Calculated properties

At the DFT (PBEsol) level, RbMnSe2 (I-4m2) shows an orbital moment of the most magnetic element of 0.040 μB.